Calculated properties

We ran r2SCAN+rVV10 on a (10-11)-oriented KW3Te3 surface (R-3) and found that its surface energy per unit area is 0.5 J/m².
We ran GGA-PBEsol on a (10-10)-oriented Ni6Si2B surface (P-62m) (nonmagnetic calculation) and found that its surface energy per unit area is 2.4 J/m².